Calculated properties

WC run on YMgGe (001) surface [I4/mmm, tetragonal], 7.6 Å film finished: DOS near E_F (about ±0.2 eV) = 0.188 states/eV per atom
r2SCAN meta-GGA run on Bi2In2Cs2S [I4/mmm, tetragonal] finished: E_f = -0.4 eV per atom
DFT (PBEsol) run on AlCuMg [I4mm, tetragonal], on the lattice of MgZnAl finished: ρλ figure of merit for c-axis transport = 8.631 10⁻¹⁶ Ω m²
r2SCAN meta-GGA run on PdY [Cmcm, orthorhombic], -1.2% uniaxial strain along [010] finished: cell length a = 3.737 Å, cell parameter along the b axis = 10.33 Å, unit cell dimension c = 4.603 Å, crystallographic density D_x = 7.298 g/cc, average distance from each atom to its closest neighbor = 2.871 Å, smallest first-neighbour distance of palladium = 2.871 Å